{"formula": "β-Ga₂O₃", "case": "O self-interstitial paired with an O self-interstitial", "xc": "HSE06", "remark": "O_i–O_i(-4) may not be converged; shallow levels aren't counted", "q_min (most negative stable charge) [e]": -4}
{"formula": "hexagonal La₂O₃", "sg": "P3̄m1", "case": "N at the O position paired with N at the O position", "xc": "HSE06", "remark": "a level of N_O–N_O may be missing; shallow levels aren't counted", "q_min (most negative stable charge) [e]": -2}